Simulation summary

monoclinic Pd3NiSi4 (P21/m)
functional: DFT-r2SCAN
volume of the conventional unit cell: 225.0 Å³
number of atoms in the cell: 16

cubic Li (Im-3m)
functional: optB88-vdW
volume of the conventional unit cell (2 atoms): 40.47 Å³
volume per atom: 20.23 Å³

hexagonal CrN (P63/mmc)
functional: DFT-PBEsol
volume of the conventional unit cell: 62.50 Å³
number of atoms in the cell: 8

MgZn2O3 (Cc)
functional: MACE-MPA-0+D3(BJ) (machine-learned potential)
volume of the conventional unit cell: 288.9 Å³
number of formula units Z: 4

Ag3Mg2P5O16 (P2/c)
functional: DFT-r2SCAN
volume of the conventional unit cell: 678.6 Å³
number of atoms in the cell: 52
volume per atom: 13.05 Å³

AlZr2NbO8 (I-4)
functional: CHGNet 0.3.0 (machine-learned potential)
volume of the conventional unit cell: 265.9 Å³
number of atoms in the cell: 24
volume per atom: 11.08 Å³

rhombohedral Zn5Sn2S7 (R3m)
functional: PET-OMAD-S (machine-learned potential)
volume of the conventional unit cell (hexagonal axes, Z = 3): 923.7 Å³

orthorhombic In6Mg2SrBa (C222)
functional: r2SCAN+D3(BJ)
volume of the conventional unit cell (20 atoms): 563.1 Å³
volume per atom: 28.15 Å³